DFT results

According to rVV10, cobalt disulphide in Pa-3 has a unit cell volume (12 atoms) of 174.0 Å³.

According to r2SCAN, CInN2 in R-3m has a volume of the conventional unit cell (hexagonal axes, Z = 3) of 172.3 Å³.

According to r2SCAN, MgN6Sc5 in C2/m has a cell volume (24 atoms) of 270.6 Å³ and a volume per atom of 11.28 Å³.

According to MACE-MPA-0 (machine-learned potential), As5Ga2In3 in Cm has a unit cell volume of 548.7 Å³, a number of formula units Z of 2 and a volume per atom of 27.43 Å³.

At the HSE06 level, alpha-caesium antimony chloride in P321 shows a volume of the conventional unit cell (Z = 1) of 497.0 Å³.

At the HSE06 level, NbZnPt2 in P4/mmm shows a volume of the conventional unit cell (Z = 1) of 61.69 Å³.

According to PBEsol, K4HF3 in Pm-3m has a volume of the unit cell of 151.9 Å³ and a number of atoms in the cell of 8.

At the r²SCAN+rVV10 level, Al2Fe in Fddd shows a volume of the unit cell of 299.4 Å³ and a number of formula units Z of 8.

According to HSE06, InKS2 in R-3m has a conventional cell volume (hexagonal axes, Z = 3) of 287.7 Å³.

At the rigid-ion Morse (force field) level, O6SnSr2Ti in P4/mmm shows a cell volume V of 127.5 Å³ and a number of atoms in the cell of 10.

At the HSE06 level, CsCuMgS2 in I-4m2 shows a unit cell volume (10 atoms) of 240.4 Å³ and a volume per atom of 24.04 Å³.

According to WC, cubic TiS2 in Fd-3m has a unit cell volume (Z = 16) of 897.0 Å³.

At the r2SCAN level, Ca4Sb3Sn in P3m1 shows a cell volume V of 260.8 Å³, a number of formula units Z of 1 and a volume per atom of 32.60 Å³.

At the PBEsol level, As2Ga2In4PSb3 in C2 shows a conventional cell volume (24 atoms) of 687.4 Å³ and a volume per atom of 28.64 Å³.

At the PBEsol level, Ti4AlC2Sn in P-6m2 shows a unit cell volume of 112.7 Å³ and a number of atoms in the cell of 8.

At the PET-OMAD-S (machine-learned potential) level, δ-AuSn in P63/mmc shows a volume of the unit cell (Z = 2) of 89.96 Å³.

At the PBEsol level, As2B2Ga2PSb in P2 shows a unit-cell volume (Z = 1) of 146.5 Å³.

At the PET-MAD-S 1.6 (machine-learned potential) level, BaGa3Zn in I-4m2 shows a unit-cell volume (10 atoms) of 219.5 Å³.

At the SevenNet-0 (machine-learned potential) level, C5Si4Ti in R3m shows a unit cell volume (hexagonal axes) of 328.2 Å³, a number of atoms in the cell of 30 and a volume per atom of 10.94 Å³.

According to MACE-MPA-0 (machine-learned potential), Al2BP3 in P3m1 has a volume of the conventional unit cell of 107.1 Å³ and a number of atoms in the cell of 6.

According to RPBE, N2NbTi in P4/mmm has a cell volume V of 41.87 Å³ and a number of formula units Z of 1.

According to MS1, Nb7Sn in I4/mmm has a volume of the conventional unit cell (Z = 2) of 292.2 Å³.

At the LDA level, cadmium metatitanate in Pna21 shows a unit cell volume of 213.1 Å³ and a number of atoms in the cell of 20.

According to PBE, BeLa2Sb2Te in P-6m2 has a cell volume (6 atoms) of 234.6 Å³ and a volume per atom of 39.10 Å³.

At the PBE level, Hf3Ru2Si3 in Cmcm shows a volume of the conventional unit cell (32 atoms) of 527.4 Å³.

At the PET-OMat-S (machine-learned potential) level, platinum shows a unit cell volume of 62.51 Å³ and a number of atoms in the cell of 4.

At the PBE level, AuPdSn2 in P-3m1 shows a unit cell volume (4 atoms) of 88.16 Å³.

At the PBEsol level, Cl3Ga2P3Sb2 in Pmm2 shows a unit cell volume (Z = 1) of 226.0 Å³.

According to SevenNet-0+D3(BJ) (machine-learned potential), MoW2S6 in Cm has a volume of the conventional unit cell (Z = 2) of 311.5 Å³.

According to r2SCAN, Nb4Pt in Fmmm has a volume of the conventional unit cell (Z = 4) of 347.7 Å³.

According to PBEsol, TlInS2-II in R-3m has a unit cell volume (hexagonal axes) of 281.2 Å³ and a number of atoms in the cell of 12.

According to PET-OMat-S (machine-learned potential), NiPd2RuSi4 in Pm has a volume of the conventional unit cell (8 atoms) of 111.4 Å³.